DFT results

| Crystal | Space group | Case | Functional | Remark | Highest Γ-point phonon frequency [cm-1] |
|---|---|---|---|---|---|
| EuCuGe3 | I4mm | - | HSE | without LO-TO splitting | 232 |
| Zr3Nd2O9 | P-1, #2 | - | r²SCAN | without LO-TO splitting | 774 |
| Pt5Ti | Cmmm, #65 | - | GGA-PBEsol | without LO-TO splitting | 234 |
| Sr4GeSe5 | I4, #79 | - | r2SCAN+rVV10 | has imaginary modes; without LO-TO splitting | 189 |
| LuB3O6 | P63/mmc, #194 | - | HSE | without LO-TO splitting | 1541 |
| Al3InAsSb3 | R3m, #160 | - | r²SCAN | without LO-TO splitting | 352 |
| Sn7Ru3 | Im-3m, #229 | - | r²SCAN | without LO-TO splitting | 234 |
| Mg2Cd3S3Se2 | R3m | +3% biaxial strain in the (0001) plane, other dimensions held | PET-MAD-S 1.6+D3(BJ) (machine-learned potential) | without LO-TO splitting | 356 |
| ZnCaSrN2 | I4mm, #107 | - | r²SCAN | without LO-TO splitting | 693 |
| Al2Ga2N3P | Cmm2, #35 | - | PET-MAD-S 1.6 (machine-learned potential) | without LO-TO splitting | 631 |
| PdV8 | I4/mmm, #139 | - | GGA-PBEsol | without LO-TO splitting | 332 |
| O (oxygen) | Cmcm, #63 | under an applied pressure of 3 GPa | rVV10 | without LO-TO splitting | 1499 |
| RhHf3 | Fm-3m, #225 | - | BEEF-vdW | without LO-TO splitting | 125 |
| Rh4TiHf3As4 | P-43m, #215 | - | PET-OMat-S (machine-learned potential) | without LO-TO splitting | 252 |
| TiZrMoIr | F-43m | - | PET-OMat-S (machine-learned potential) | without LO-TO splitting | 238 |
| γ0-lithium zinc orthosilicate | - | - | r²SCAN | without LO-TO splitting | 1025 |